Simulation summary

[r²SCAN+rVV10] Y6Sb2AsTe3 (C2/m): CIELAB lightness = 60, CIELAB a* (+ red, − green) = -3, b* = -7, metric chroma C*ab = 7
[r2SCAN] PdPt2 (I4/mmm): CIELAB lightness = 90, CIELAB a* (+ red, − green) = 0.00, b* = 4, metric chroma C*ab = 4
[r2SCAN] Hf3Co2Ru (P4/mmm): CIELAB lightness = 73, CIELAB a* (+ red, − green) = 1, b* = -5, metric chroma C*ab = 5
[r2SCAN] Rh4B3 (R-3m): CIELAB lightness = 76, CIELAB a* (+ red, − green) = 1, b* = 5, metric chroma C*ab = 5